GGA-PBEsol gives Co3In [Pm-3m] a net moment of 3.97 μB/formula unit.